Calculated properties

HSE06+D3(BJ) predicts that a free-standing 2D crystal of rhombohedral SbSe2 [R-3m, rhombohedral] (2L) (remark: doubtful: the result may have an error that comes from the set-up or the analysis) has an E_vac − E_F of 5.50 eV.
PBEsol+D3(BJ) predicts that the (0001) surface of hexagonal Mg2Ga [P63/mmc, hexagonal] (film 14.4 angstroms in thickness) has an E_vac − E_F of 3.85 eV.
r2SCAN predicts that the (10-11) surface of TiNi6Ge6 [P6/mmm] (11.3 Å film) (remark: doubtful) has an E_vac − E_F of 4.86 eV.
r2SCAN gives the (101) surface of tetragonal PrIrP [I41md, tetragonal] (outermost layer Pr, subsurface P) an E_vac − E_F of 2.46 eV.
WC predicts that the (10-10) surface of trigonal Ru4Rh [P-3m1, trigonal] (film 9.3 angstroms in thickness) has an E_vac − E_F of 4.92 eV.
LDA predicts that the (11-20) surface of LaIrNi2 [R3m] (6.3 Å film) has an E_vac − E_F of 3.98 eV.
r2SCAN predicts that the (100) surface of tetragonal CePdAl3 [I4mm, tetragonal] (film 6.4 angstroms in thickness) has an E_vac − E_F of 3.99 eV.
SG4 gives the (10-10) surface of hexagonal La3Pd2CuIn3 [P-62m, hexagonal] (film 19.7 angstroms in thickness) an E_vac − E_F of 2.63 eV.
r2SCAN predicts that the (001) surface of orthorhombic YNiGe2 [Cmcm, orthorhombic] (outermost layer YNiGe2, subsurface YNiGe2) has an E_vac − E_F of 4.11 eV.
HSE06 gives the (0001) surface of rhombohedral Fe4Co3 [R-3m, rhombohedral] (film 11.3 angstroms in thickness) an E_vac − E_F of 3.85 eV.
r2SCAN predicts that the (110) surface of orthorhombic LaPd4Sb [Cmmm, orthorhombic] (outermost layer half a plane of Pd, subsurface LaPd) has an E_vac − E_F of 3.83 eV.
r2SCAN gives the (010) surface of orthorhombic Fe3N2 [Pbcm, orthorhombic] (outermost layer Fe, subsurface Fe2N, 2 N and Fe2N) an E_vac − E_F of 4.58 eV.
HSE06 predicts that the (110) surface of tetragonal MnPd4Al5 [P4/mmm, tetragonal] (film 8.5 angstroms in thickness) has an E_vac − E_F of 4.76 eV.
r2SCAN predicts that the (101) surface of tetragonal Mg7In [I4/mmm, tetragonal] (outermost layer half a plane of In, subsurface Mg) has an E_vac − E_F of 3.76 eV.
PBEsol predicts that the (100) surface of tetragonal YScSi [I4/mmm, tetragonal] (film 4.2 angstroms in thickness) has an E_vac − E_F of 3.05 eV.
r2SCAN predicts that the (11-21) surface of Y3Mg3AgAu2 [P-62m] (ending in half a plane of MgAg over 2 Au) has an E_vac − E_F of 3.56 eV.
r2SCAN predicts that the (110) surface of L12 Fe3Pt [Pm-3m, cubic] (outermost layer half a plane of Fe, subsurface FePt) has an E_vac − E_F of 4.28 eV.
rMS-RPBEl predicts that the (111) surface of cubic Ir6Al2B [Fm-3m, cubic] (film 18.1 angstroms in thickness) has an E_vac − E_F of 5.31 eV.
r2SCAN gives the (100) surface of filled skutterudite LaPt4Ge12 (outermost layer Ge (out of 4 Ge), subsurface LaGe4, 4 Ge and 4 Pt) an E_vac − E_F of 4.08 eV.
r2SCAN predicts that the (001) surface of triclinic Ag3SbF12 [P-1, triclinic] (outermost layer half a plane of F, subsurface F and F) has an E_vac − E_F of 7.86 eV.
r²SCAN+SOC predicts that the (110) surface of cubic PtGaGe [F-43m, cubic] (film 8.4 angstroms in thickness) has an E_vac − E_F of 4.87 eV.
r2SCAN predicts that the (0001) surface of hexagonal Nb2PtGa3 [P63/mmc, hexagonal] (outermost layer half a plane of Ga, subsurface Nb) has an E_vac − E_F of 4.46 eV.
r2SCAN gives the (001) surface of tetragonal HoPd2Ge2 [I4/mmm, tetragonal] (outermost layer Ho, subsurface Ge) an E_vac − E_F of 2.98 eV.
r2SCAN gives the (10-1) surface of monoclinic PdIrO4 [P2/m, monoclinic] an E_vac − E_F of 6.89 eV.